1. Hf2NbZn2 (No. 12): DFT (r2SCAN) maximum ρλ over the transport axes 23.2 ×10⁻¹⁶ Ω m²
2. Ti2FePdCu2Al2 (No. 115): DFT (r2SCAN) maximum ρλ over the transport axes 14.2 ×10⁻¹⁶ Ω m²
3. AuSn2P (R3m): DFT (r2SCAN) maximum ρλ over the transport axes 14.1 ×10⁻¹⁶ Ω m²
4. Sr2IrN (No. 122): r2SCAN+rVV10 maximum ρλ over the transport axes 76.5 ×10⁻¹⁶ Ω m²
5. Zn3Al9S16 (No. 160): DFT (r2SCAN) maximum ρλ over the transport axes 87.4 ×10⁻¹⁶ Ω m²
6. ScNb5Mo6 (No. 71): DFT (r2SCAN) maximum ρλ over the transport axes 9.19 ×10⁻¹⁶ Ω m²
7. Y8Ru3Au2 (No. 65): DFT (r2SCAN) maximum ρλ over the transport axes 23.7 ×10⁻¹⁶ Ω m²
8. CeYCu2Si2 (No. 164): DFT (r2SCAN) maximum ρλ over the transport axes 93.2 ×10⁻¹⁶ Ω m², degree of spin polarization of the current 4 %